Calculated properties

[r2SCAN+U] Pu2I5 (C2/c, #15): density of states at the Fermi level = 1.15 per eV per atom
[QSGW] ordered Mg0.5Hg0.5S (R-3m, #166), at 4 GPa: calculated minimum direct band gap = 3.688 eV